Within MACE-MPA-0 (machine-learned potential), TaFe$_{4}$Hg (F$\bar{4}$3m, No. 216) is found to have a volume of the conventional unit cell of 330.6 Å³ and a number of atoms in the cell of 24. C24H26Br2Si2 (P-1) was studied in r²SCAN+rVV10, where its volume of the conventional unit cell (Z = 1) equals 593.5 Å³. Within r²SCAN, WPd$_{2}$Pt$_{3}$ (Cmmm, No. 65) is found to have a volume of the conventional unit cell (12 atoms) of 181.2 Å³. Within r²SCAN+SOC, Pd5In (P4/mmm) is found to have a volume of the conventional unit cell of 94.61 Å³ and a number of atoms in the cell of 6.